First-principles data

half-Heusler ScPdSb, conduction-band electrons / HSE06+SOC / Seebeck coefficient (1e+18 cm⁻³ doping, 900 K): 37 uV/K / Seebeck coefficient (1e+19 cm⁻³ doping, 900 K): -84 uV/K / Seebeck coefficient (1e+20 cm⁻³ doping, 900 K): -308 uV/K / Seebeck coefficient (1e+21 cm⁻³ doping, 900 K): -144 uV/K
Al3O3N (space group R-3m), electrons / HSE06+SOC / Seebeck coefficient (1e+18 cm⁻³ doping, 900 K): -512 uV/K / Seebeck coefficient (1e+19 cm⁻³ doping, 900 K): -316 uV/K / Seebeck coefficient (1e+20 cm⁻³ doping, 900 K): -138 uV/K
Ga$_{4}$GeSb$_{2}$Se (space group I$\bar{4}$2m, no. 121), hole transport / HSE06+SOC / Seebeck coefficient (1e+18 cm⁻³ doping, 900 K): 99 uV/K / Seebeck coefficient (1e+19 cm⁻³ doping, 900 K): 389 uV/K / Seebeck coefficient (1e+20 cm⁻³ doping, 900 K): 223 uV/K / Seebeck coefficient (1e+21 cm⁻³ doping, 900 K): 95 uV/K
BaAg$_{2}$GeTe$_{3}$S (space group P1, no. 1), hole transport / HSE06+SOC / Seebeck coefficient (1e+18 cm⁻³ doping, 900 K): 244 uV/K / Seebeck coefficient (1e+19 cm⁻³ doping, 900 K): 353 uV/K / Seebeck coefficient (1e+20 cm⁻³ doping, 900 K): 178 uV/K / Seebeck coefficient (1e+21 cm⁻³ doping, 900 K): 66 uV/K
Bi$_{2}$MgTe$_{4}$ (space group R$\bar{3}$m, no. 166), hole transport / HSE06+SOC / Seebeck coefficient (1e+18 cm⁻³ doping, 900 K): -73 uV/K / Seebeck coefficient (1e+20 cm⁻³ doping, 900 K): 183 uV/K / Seebeck coefficient (1e+21 cm⁻³ doping, 900 K): 122 uV/K
Li4WO5 (space group P-1), electrons / HSE06+SOC / Seebeck coefficient (1e+18 cm⁻³ doping, 900 K): -815 uV/K / Seebeck coefficient (1e+19 cm⁻³ doping, 900 K): -616 uV/K / Seebeck coefficient (1e+20 cm⁻³ doping, 900 K): -418 uV/K / Seebeck coefficient (1e+21 cm⁻³ doping, 900 K): -218 uV/K
andalusite (Al$_{2}$SiO$_{5}$), conduction-band electrons / r2SCAN+SOC / Seebeck coefficient (1e+18 cm⁻³ doping, 900 K): -539 uV/K / Seebeck coefficient (1e+19 cm⁻³ doping, 900 K): -342 uV/K / Seebeck coefficient (1e+20 cm⁻³ doping, 900 K): -160 uV/K
PbSe$_{2}$ (space group Pa$\bar{3}$, no. 205), conduction-band electrons / r2SCAN+SOC (remark: The undoped crystal's own electrons and holes change the coefficient by 10 μV/K or more up to 10¹⁹ per cm³ at 600 K and up to 10²⁰ at 900 K, and the second set's often at heavier doping and lower temperature too. Those values, of which some even have their sign reversed, hang on the gap, and on giving electrons and holes the same relaxation time. r2SCAN usually makes a gap too narrow. HSE06 gives these bands a gap of 0.32 eV) / Seebeck coefficient (1e+18 cm⁻³ doping, 900 K): 119 uV/K / Seebeck coefficient (1e+19 cm⁻³ doping, 900 K): 68 uV/K / Seebeck coefficient (1e+20 cm⁻³ doping, 900 K): -231 uV/K / Seebeck coefficient (1e+21 cm⁻³ doping, 900 K): -161 uV/K
Ba$_{2}$SiP$_{2}$ (space group P2$_{1}$/c, no. 14), conduction-band electrons / r2SCAN+SOC (remark: The undoped crystal's own electrons and holes change the coefficient by 10 μV/K or more up to 10¹⁸ per cm³ at 600 K and up to 10¹⁹ at 900 K, and the second set's often at heavier doping and lower temperature too. Those values hang on the gap, and on giving electrons and holes the same relaxation time. r2SCAN usually makes a gap too narrow. HSE06 gives these bands a gap of 0.80 eV) / Seebeck coefficient (1e+18 cm⁻³ doping, 900 K): -231 uV/K / Seebeck coefficient (1e+19 cm⁻³ doping, 900 K): -364 uV/K / Seebeck coefficient (1e+20 cm⁻³ doping, 900 K): -231 uV/K / Seebeck coefficient (1e+21 cm⁻³ doping, 900 K): -81 uV/K
HgCdOSe (space group Pca21), electrons / r2SCAN+SOC (remark: The undoped crystal's own electrons and holes change the coefficient by 10 μV/K or more up to 10¹⁸ per cm³ at 300 K, up to 10¹⁹ at 600 K and up to 10¹⁹ at 900 K, and the second set's often at heavier doping and lower temperature too. Those values hang on the overlap, and on giving electrons and holes the same relaxation time. r2SCAN can close a real gap. HSE06 gives these bands a gap of 0.16 eV) / Seebeck coefficient (1e+18 cm⁻³ doping, 900 K): -58 uV/K / Seebeck coefficient (1e+19 cm⁻³ doping, 900 K): -62 uV/K / Seebeck coefficient (1e+20 cm⁻³ doping, 900 K): -58 uV/K
ZnO (space group P6$_{3}$mc, no. 186), hole transport / r2SCAN+SOC (remark: The undoped crystal's own electrons and holes change the coefficient by 10 μV/K or more up to 10¹⁸ per cm³ at 900 K, and the second set's often at heavier doping and lower temperature too. Those values hang on the gap, and on giving electrons and holes the same relaxation time. r2SCAN usually makes a gap too narrow) / Seebeck coefficient (1e+18 cm⁻³ doping, 900 K): 728 uV/K / Seebeck coefficient (1e+19 cm⁻³ doping, 900 K): 600 uV/K / Seebeck coefficient (1e+20 cm⁻³ doping, 900 K): 404 uV/K / Seebeck coefficient (1e+21 cm⁻³ doping, 900 K): 215 uV/K
half-Heusler HfIrSb (space group F-43m), holes / r2SCAN+SOC / Seebeck coefficient (1e+18 cm⁻³ doping, 900 K): 660 uV/K / Seebeck coefficient (1e+19 cm⁻³ doping, 900 K): 465 uV/K / Seebeck coefficient (1e+20 cm⁻³ doping, 900 K): 275 uV/K / Seebeck coefficient (1e+21 cm⁻³ doping, 900 K): 130 uV/K
Hf2O(PO4)2 (space group Cmce), holes / r2SCAN+SOC / Seebeck coefficient (1e+18 cm⁻³ doping, 900 K): 803 uV/K / Seebeck coefficient (1e+19 cm⁻³ doping, 900 K): 604 uV/K / Seebeck coefficient (1e+20 cm⁻³ doping, 900 K): 407 uV/K / Seebeck coefficient (1e+21 cm⁻³ doping, 900 K): 213 uV/K
CdAs$_{2}$ (space group I4$_{1}$22, no. 98), hole transport / HSE06+SOC / Seebeck coefficient (1e+18 cm⁻³ doping, 900 K): 580 uV/K / Seebeck coefficient (1e+19 cm⁻³ doping, 900 K): 482 uV/K / Seebeck coefficient (1e+20 cm⁻³ doping, 900 K): 288 uV/K / Seebeck coefficient (1e+21 cm⁻³ doping, 900 K): 112 uV/K
Nb$_{2}$Co$_{2}$InSb (space group I$\bar{4}$2d, no. 122), hole transport / HSE06+SOC / Seebeck coefficient (1e+18 cm⁻³ doping, 900 K): 451 uV/K / Seebeck coefficient (1e+19 cm⁻³ doping, 900 K): 438 uV/K / Seebeck coefficient (1e+20 cm⁻³ doping, 900 K): 256 uV/K / Seebeck coefficient (1e+21 cm⁻³ doping, 900 K): 112 uV/K
Ag$_{2}$MoO$_{4}$ (space group Fd$\bar{3}$m, no. 227), conduction-band electrons / r2SCAN+SOC / Seebeck coefficient (1e+18 cm⁻³ doping, 900 K): -716 uV/K / Seebeck coefficient (1e+19 cm⁻³ doping, 900 K): -518 uV/K / Seebeck coefficient (1e+20 cm⁻³ doping, 900 K): -327 uV/K / Seebeck coefficient (1e+21 cm⁻³ doping, 900 K): -173 uV/K
Sc$_{2}$AlF$_{9}$ (space group P$\bar{3}$m1, no. 164), conduction-band electrons / HSE06+SOC / Seebeck coefficient (1e+18 cm⁻³ doping, 900 K): -899 uV/K / Seebeck coefficient (1e+19 cm⁻³ doping, 900 K): -701 uV/K / Seebeck coefficient (1e+20 cm⁻³ doping, 900 K): -502 uV/K / Seebeck coefficient (1e+21 cm⁻³ doping, 900 K): -303 uV/K
Na$_{2}$AuSb (space group Cmcm, no. 63), hole transport / HSE06+SOC / Seebeck coefficient (1e+18 cm⁻³ doping, 900 K): -7 uV/K / Seebeck coefficient (1e+19 cm⁻³ doping, 900 K): 388 uV/K / Seebeck coefficient (1e+20 cm⁻³ doping, 900 K): 289 uV/K / Seebeck coefficient (1e+21 cm⁻³ doping, 900 K): 130 uV/K
La$_{2}$Zn$_{6}$Ge$_{3}$ (space group P$\bar{6}$2m, no. 189), conduction-band electrons / HSE06+SOC / Seebeck coefficient (1e+18 cm⁻³ doping, 900 K): -35 uV/K / Seebeck coefficient (1e+19 cm⁻³ doping, 900 K): -36 uV/K / Seebeck coefficient (1e+20 cm⁻³ doping, 900 K): -42 uV/K / Seebeck coefficient (1e+21 cm⁻³ doping, 900 K): -48 uV/K
Sr$_{3}$Mg$_{2}$Cu$_{2}$Sb$_{4}$ (space group P$\bar{3}$m1, no. 164), hole transport / HSE06+SOC / Seebeck coefficient (1e+18 cm⁻³ doping, 900 K): 202 uV/K / Seebeck coefficient (1e+19 cm⁻³ doping, 900 K): 253 uV/K / Seebeck coefficient (1e+20 cm⁻³ doping, 900 K): 112 uV/K
4H-SiC, hole transport / HSE06+SOC / Seebeck coefficient (1e+18 cm⁻³ doping, 900 K): 740 uV/K / Seebeck coefficient (1e+19 cm⁻³ doping, 900 K): 542 uV/K / Seebeck coefficient (1e+20 cm⁻³ doping, 900 K): 345 uV/K / Seebeck coefficient (1e+21 cm⁻³ doping, 900 K): 157 uV/K
Li$_{2}$CdSiO$_{4}$ (space group Pmn2$_{1}$, no. 31), conduction-band electrons / HSE06+SOC / Seebeck coefficient (1e+18 cm⁻³ doping, 900 K): -530 uV/K / Seebeck coefficient (1e+19 cm⁻³ doping, 900 K): -334 uV/K / Seebeck coefficient (1e+20 cm⁻³ doping, 900 K): -153 uV/K
S$_{4}$I$_{2}$O$_{15}$ (space group P1, no. 1), conduction-band electrons / HSE06+SOC / Seebeck coefficient (1e+18 cm⁻³ doping, 900 K): -736 uV/K / Seebeck coefficient (1e+19 cm⁻³ doping, 900 K): -538 uV/K / Seebeck coefficient (1e+20 cm⁻³ doping, 900 K): -338 uV/K / Seebeck coefficient (1e+21 cm⁻³ doping, 900 K): -130 uV/K
InAlSnF6 (space group Cm), holes / r2SCAN+SOC / Seebeck coefficient (1e+18 cm⁻³ doping, 900 K): 824 uV/K / Seebeck coefficient (1e+19 cm⁻³ doping, 900 K): 626 uV/K / Seebeck coefficient (1e+20 cm⁻³ doping, 900 K): 427 uV/K / Seebeck coefficient (1e+21 cm⁻³ doping, 900 K): 225 uV/K